Experimental results

## SrCo2P2 (I4/mmm, ThCr2Si2 type)
Measured results
Sommerfeld coefficient: 39.6 mJ/(mol K²)

## HfC (nearly stoichiometric, composition closest to 1:1)
Measured results
Sommerfeld coefficient: 0.75 mJ/(mol K²)

## In
Measured results
Sommerfeld coefficient: 1.63 mJ/(mol K²)

## Sc0.756In0.244 (P63/mmc, DO19, in 9.98 T field, spin fluctuations quenched)
Measured results
Sommerfeld coefficient: 10.7 mJ/(mol K²)

## UPdIn (P-62m, ZrNiAl type, C/T at 1.5 K, in the magnetically ordered phase, 1.5 K)
Measured results
Sommerfeld coefficient: 279.9 mJ/(mol K²)

## ZrNi2Al (Fm-3m, Heusler)
Measured results
Sommerfeld coefficient: 13.668 mJ/(mol K²)

## Sn (tetragonal)
Measured results
Sommerfeld coefficient: 1.78 mJ/(mol K²)

## In
Measured results
Sommerfeld coefficient: 1.79 mJ/(mol K²)

## NbS2
Measured results
Sommerfeld coefficient: 10.71 mJ/(mol K²)

## Th (Fm-3m, fcc)
Measured results
Sommerfeld coefficient: 4.7 mJ/(mol K²)

## NbSe2 (2H)
Measured results
Sommerfeld coefficient: 18.51 mJ/(mol K²)

## In (low-temperature linear term, rough value)
Measured results
Sommerfeld coefficient: 1.8 mJ/(mol K²)